HSE06 gives Al$_2$In$_3$N$_2$As$_3$ (R3m, No. 160) a unit cell volume (hexagonal axes) of 614.8 Å³ and a number of atoms in the cell of 30. r²SCAN gives Zn17CoW18N36 (P-3m1) a unit cell volume (72 atoms) of 707.0 Å³. HSEsol predicts that Cd27Be6Ga2S35 (P1) has a unit cell volume of 1555 Å³, a number of atoms in the cell of 70 and a volume per atom of 22.21 Å³. r2SCAN+rVV10 predicts that CdNdAsO (P4/nmm, No. 129) has a unit cell volume (8 atoms) of 158.6 Å³. optB88-vdW gives GaIn$_5$AsPSb$_4$ (Cm, No. 8) a unit cell volume of 790.0 Å³ and a number of atoms in the cell of 24. r²SCAN gives Ti$_4$ZrN (C2/c, No. 15) a unit cell volume (Z = 4) of 383.8 Å³. r2SCAN+D4 gives In$_6$S$_7$ (P2$_1$/m, No. 11) a unit cell volume of 599.3 Å³ and a number of atoms in the cell of 26. r²SCAN predicts that Cu$_2$RbBr$_3$ (Cmcm, No. 63) has a unit cell volume (Z = 4) of 683.5 Å³.